{"compound": "O₈Sn₃Ti", "space_group": "Immm", "method": "DD-PBE0", "calculated E_gap [eV]": 3.99}
{"compound": "Al₃CN₂Zr₆", "space_group": "C2/m", "method": "optB88-vdW", "calculated E_gap [eV]": 0.00}